Computed values

Calculations on BaCu2O3 (I41/amd) with r2SCAN yield a shear modulus of 24 GPa and a Young's modulus of 67 GPa. Calculations on GaAlCl4 (Pnna) with r2SCAN+rVV10 yield a shear modulus of 7.1 GPa, a Young's modulus of 18.6 GPa, a Poisson ratio of 0.31, a density of 2.52 g/cm³, a hydrostatic bulk modulus of 15.8 GPa and a universal anisotropy index of 0.95. Calculations on TaNi2S3 (P21/m) with r2SCAN+rVV10 yield a shear modulus of 26.2 GPa, a Young's modulus of 66.8 GPa, a Poisson ratio of 0.28, a density of 6.40 g/cm³, a hydrostatic bulk modulus of 36.1 GPa and a universal anisotropy index of 6.1. Calculations on C22H26N4O4 (P-1) with r2SCAN+rVV10 yield a shear modulus of 7.3 GPa, a Young's modulus of 18.9 GPa, a Poisson ratio of 0.29, a density of 1.40 g/cm³, a hydrostatic bulk modulus of 9.6 GPa and a universal anisotropy index of 7.5. With r2SCAN+rVV10, we obtain for La3ZrSb5 (P63/mcm) a shear modulus of 37.2 GPa, a Young's modulus of 94.0 GPa, a Poisson ratio of 0.26, a density of 7.24 g/cm³, a hydrostatic bulk modulus of 66.4 GPa and a universal anisotropy index of 0.03. Calculations on LuFe2 (P63/mmc) with r2SCAN yield a shear modulus of 32 GPa and a Young's modulus of 87 GPa. With r2SCAN, we obtain for Sr2GdO4 (Pbam) a shear modulus of 43.8 GPa, a Young's modulus of 114 GPa, a Poisson ratio of 0.31, a density of 5.85 g/cm³, a hydrostatic bulk modulus of 95.9 GPa and a universal anisotropy index of 0.39. With r2SCAN, we obtain for Ni2CoSi (P4/mmm) a shear modulus of 128 GPa and a Young's modulus of 324 GPa. Calculations on BaEr2ZnO5 (Pnma) with r2SCAN yield a shear modulus of 73.1 GPa, a Young's modulus of 188 GPa, a Poisson ratio of 0.29, a density of 8.46 g/cm³, a hydrostatic bulk modulus of 145 GPa and a universal anisotropy index of 0.63. With r2SCAN, we obtain for Ca5Al2Si2N8 (Pbcn) a shear modulus of 82 GPa and a Young's modulus of 206 GPa. Calculations on Nb3Al (P4/mmm) with r2SCAN yield a shear modulus of 61 GPa and a Young's modulus of 162 GPa. With r2SCAN+U+rVV10, we obtain for Cs2NaMoCl6 double perovskite (Fm-3m) a shear modulus of 16 GPa and a Young's modulus of 40 GPa.